Simulation summary

[r²SCAN] orthorhombic AuPdAgZr [Pmmm, orthorhombic]: volume of the unit cell = 71.93 Å³, number of atoms in the cell = 4, volume per atom = 17.98 Å³
[HSE06+D3] monoclinic P2Te3 [P21/c, monoclinic]: volume of the unit cell (Z = 4) = 527.6 Å³
[r²SCAN+rVV10] rhombohedral Y2Ca2O5 [R-3m, rhombohedral]: volume of the unit cell (hexagonal axes) = 370.7 Å³, number of atoms in the cell = 27
[rev-vdW-DF2] tetragonal CaTiO3 [I4/mcm]: volume of the unit cell (20 atoms) = 224.4 Å³
[r²SCAN+rVV10] Cd2STe [Amm2]: volume of the unit cell = 207.9 Å³, number of formula units Z = 2, volume per atom = 25.98 Å³
[r²SCAN+D4] orthorhombic Au2SO4 [Ccce, orthorhombic]: volume of the unit cell (Z = 4) = 435.4 Å³
[PBEsol] rhombohedral Hf6CeN9 [R-3, rhombohedral]: volume of the unit cell (hexagonal axes) = 664.8 Å³, number of formula units Z = 3, volume per atom = 13.85 Å³
[PBEsol] InGaAl2P4 [R3m]: volume of the unit cell (hexagonal axes) = 516.0 Å³, number of atoms in the cell = 24